Simulation summary

At the DFT (r2SCAN) level, ZnAlON (Pmc2₁) shows an isochoric specific heat capacity (298 K) of 0.568 J g⁻¹ K⁻¹. According to PET-OMat-S (machine-learned potential), NbRhAu (I4mm) has a minimum optical phonon frequency ω_min at the Γ point (imaginary modes negative) of 120.9 cm^-1.